MACE-MPA-0 (machine-learned potential) run on CoRuNi in P3m1 finished: volume of the unit cell = 36.58 Å³, number of atoms in the cell = 3
r2SCAN run on Mn5P2Te2 in No. 164 finished: volume of the unit cell (Z = 1) = 177.1 Å³
r2SCANh run on Ga2SnGeS6 in Fdd2 finished: volume of the unit cell (160 atoms) = 3894 Å³, volume per atom = 24.34 Å³
r2SCAN+rVV10 run on intermetallic Mn2RhIn in No. 216 (remark: not the ground state) finished: volume of the unit cell (16 atoms) = 250.5 Å³
r2SCAN+rVV10 run on Ga5SbAs4 in No. 4 finished: volume of the unit cell = 471.6 Å³, number of formula units Z = 2, volume per atom = 23.58 Å³
r2SCAN run on barium nickel phosphide (BaNi12P6) in No. 166 finished: volume of the unit cell (hexagonal axes) = 741.0 Å³, number of atoms in the cell = 57, volume per atom = 13.00 Å³
PET-OMat-S (machine-learned potential) run on In2Ga2P3Sb in No. 38 finished: volume of the unit cell = 413.2 Å³, number of formula units Z = 2, volume per atom = 25.83 Å³
SevenNet-l3i5 (machine-learned potential) run on Pb2HgO2Cl2 in No. 12 finished: volume of the unit cell (Z = 2) = 334.8 Å³
WC run on beryllium magnesium telluride (Be3MgTe4) in No. 215 finished: volume of the unit cell (Z = 1) = 198.4 Å³
r2SCAN+U+rVV10 run on potassium thallium chromium chloride (KTl2CrCl6) in No. 14 finished: volume of the unit cell = 548.2 Å³, number of atoms in the cell = 20
r2SCAN run on intermetallic RhGa4Al in No. 140 finished: volume of the unit cell = 394.3 Å³, number of formula units Z = 4, volume per atom = 16.43 Å³
r2SCAN run on ordered Cd0.75Zn0.25S0.25Te0.75 in No. 156 finished: volume of the unit cell = 247.8 Å³, number of atoms in the cell = 8, volume per atom = 30.97 Å³
PBEsol run on cubic VN finished: volume of the unit cell (Z = 4) = 68.31 Å³
MS-B86bl run on intermetallic BaYAu2 in No. 123 finished: volume of the unit cell = 108.6 Å³, number of formula units Z = 1
PET-OMAD-S (machine-learned potential) run on SiWS5 in No. 107 finished: volume of the unit cell (Z = 2) = 403.2 Å³
r2SCAN run on Ba5P2Br4 in C2/m finished: volume of the unit cell = 904.2 Å³, number of atoms in the cell = 22